First-principles data

tetragonal Cr3FeCo4 (I4/mmm, no. 139); MEAM (force field); bulk modulus K: 202 GPa
vacancy-ordered double perovskite Cs2TeI6; r2SCAN+rVV10; bulk modulus K: 14 GPa
tetragonal CuIn5Te8 (P-42m, no. 111); r2SCAN+rVV10; bulk modulus K: 31 GPa
rhombohedral Sc3Zr3TaN8 (R-3m, no. 166); DFT (r2SCAN); bulk modulus K: 216 GPa
hexagonal Nb3Mo3Ge2Si (P-62m, no. 189); SevenNet-0 (machine-learned potential); bulk modulus K: 165 GPa
monoclinic Ti6C2O2N (C2/m, no. 12); DFT (r2SCAN); bulk modulus K: 218 GPa
trigonal Sc2Zr3O4N2I4 (P-3m1, no. 164); r2SCAN+rVV10; bulk modulus K: 54 GPa
Y3Fe7Os2 (R-3m); DFT (r2SCAN); bulk modulus K: 109 GPa
orthorhombic Al2B3As3Sb2 (Imm2, no. 44); PET-OMat-S (machine-learned potential); bulk modulus K: 82 GPa
rhombohedral HfNbN2 (R-3m, no. 166); DFT (r2SCAN); bulk modulus K: 294 GPa
chalcopyrite CdSiAs2 (I-42d, no. 122); r2SCAN+rVV10; bulk modulus K: 71 GPa
Mg2GeSe4 (Fd-3m); DFT (r2SCAN); bulk modulus K: 62 GPa